{"compound": "Ni5Ir10Au3", "space_group": "P-3m1", "method": "DFT (r2SCAN)", "formation energy [eV per atom]": 0.06}